Calculated properties

Compound  Symmetry  Theory  Result
PdCrSe4  C2/m  r2SCAN+rVV10  E_above_hull 34 meV atom⁻¹; cohesive energy per atom 3.64 eV per atom; DOS(E_F) 0.40 per eV per atom; Sommerfeld parameter γ from the bare DOS at E_F 5.64 mJ/(mol K²); crystallographic density D_x 6.46 g/cm3
CrPdAl2  P4/mmm  r2SCAN meta-GGA  E_above_hull 59 meV atom⁻¹; cohesive energy per atom 4.21 eV per atom; DOS(E_F) 0.25 per eV per atom; Sommerfeld parameter γ from the bare DOS at E_F 2.40 mJ/(mol K²); crystallographic density D_x 6.10 g/cm3
Ti4AuSnN2  P-6m2  r2SCAN meta-GGA  E_above_hull 25 meV atom⁻¹; cohesive energy per atom 5.56 eV per atom; DOS(E_F) 0.49 per eV per atom; Sommerfeld parameter γ from the bare DOS at E_F 9.28 mJ/(mol K²); crystallographic density D_x 8.05 g/cm3; ΔE_f with SOC -1.197 eV per atom
Ba5AgZn2  I4/mcm  r2SCAN meta-GGA  E_above_hull 42 meV atom⁻¹; cohesive energy per atom 2.14 eV per atom; DOS(E_F) 0.93 per eV per atom; Sommerfeld parameter γ from the bare DOS at E_F 17.52 mJ/(mol K²); crystallographic density D_x 4.71 g/cm3
Hf6RhAs2  P-62m  r2SCAN meta-GGA  E_above_hull 32 meV atom⁻¹; cohesive energy per atom 6.28 eV per atom; DOS(E_F) 0.52 per eV per atom; Sommerfeld parameter γ from the bare DOS at E_F 11.16 mJ/(mol K²); crystallographic density D_x 12.7 g/cm3; ΔE_f with SOC -0.802 eV per atom
Sr2Ni3CuAs4  P-4m2  r2SCAN meta-GGA  E_above_hull 15 meV atom⁻¹; cohesive energy per atom 3.98 eV per atom; DOS(E_F) 0.44 per eV per atom; Sommerfeld parameter γ from the bare DOS at E_F 10.4 mJ/(mol K²); crystallographic density D_x 6.79 g/cm3
Au3Bi5Sb  P31m  r2SCAN+rVV10  E_above_hull 19 meV atom⁻¹; cohesive energy per atom 2.99 eV per atom; DOS(E_F) 0.47 per eV per atom; Sommerfeld parameter γ from the bare DOS at E_F 9.99 mJ/(mol K²); crystallographic density D_x 11.83 g/cm3; ΔE_f with SOC 0.005 eV per atom
Ba2Ca12Ga7  P-6  r2SCAN meta-GGA  E_above_hull 50 meV atom⁻¹; cohesive energy per atom 2.68 eV per atom; DOS(E_F) 0.57 per eV per atom; Sommerfeld parameter γ from the bare DOS at E_F 28.4 mJ/(mol K²); crystallographic density D_x 3.06 g/cm3
LaY2Al2  P4/mbm  r2SCAN meta-GGA  E_above_hull 71 meV atom⁻¹; cohesive energy per atom 4.19 eV per atom; DOS(E_F) 0.85 per eV per atom; Sommerfeld parameter γ from the bare DOS at E_F 10.00 mJ/(mol K²); crystallographic density D_x 4.52 g/cm3
NbRu6Al5  Cmmm  r2SCAN meta-GGA  E_above_hull 0.0 meV atom⁻¹; cohesive energy per atom 5.91 eV per atom; DOS(E_F) 0.69 per eV per atom; Sommerfeld parameter γ from the bare DOS at E_F 19.7 mJ/(mol K²); crystallographic density D_x 8.42 g/cm3
Ba4Pd2Au  I-42d  r2SCAN meta-GGA  E_above_hull 13 meV atom⁻¹; cohesive energy per atom 3.40 eV per atom; DOS(E_F) 0.61 per eV per atom; Sommerfeld parameter γ from the bare DOS at E_F 10.01 mJ/(mol K²); crystallographic density D_x 6.57 g/cm3; ΔE_f with SOC -0.571 eV per atom
B19 MoRh  -  r2SCAN meta-GGA  E_above_hull 0.0 meV atom⁻¹; cohesive energy per atom 5.73 eV per atom; DOS(E_F) 0.74 per eV per atom; Sommerfeld parameter γ from the bare DOS at E_F 3.50 mJ/(mol K²); crystallographic density D_x 11.4 g/cm3
Ag3Pd3GaO8  C2/m  r2SCAN meta-GGA  E_above_hull 82 meV atom⁻¹; cohesive energy per atom 3.73 eV per atom; DOS(E_F) 0.04 per eV per atom; Sommerfeld parameter γ from the bare DOS at E_F 1.3 mJ/(mol K²); crystallographic density D_x 6.76 g/cm3
Ce5CmP6  C2/m  r2SCAN+rVV10  E_above_hull 2 meV atom⁻¹; cohesive energy per atom 5.65 eV per atom; DOS(E_F) 1.13 per eV per atom; Sommerfeld parameter γ from the bare DOS at E_F 3.21 ×10⁻⁴ k_B/K per atom; crystallographic density D_x 6.20 g/cm3; total moment μ_tot 2.68 μB per formula unit
Y3AlN2  P63/mmc  r2SCAN meta-GGA  E_above_hull 121 meV atom⁻¹; cohesive energy per atom 5.61 eV per atom; DOS(E_F) 0.34 per eV per atom; Sommerfeld parameter γ from the bare DOS at E_F 4.86 mJ/(mol K²); crystallographic density D_x 4.84 g/cm3
V2MoCr  P4/mmm  r2SCAN meta-GGA  E_above_hull 43 meV atom⁻¹; cohesive energy per atom 4.65 eV per atom; DOS(E_F) 0.73 per eV per atom; Sommerfeld parameter γ from the bare DOS at E_F 6.92 mJ/(mol K²); crystallographic density D_x 7.63 g/cm3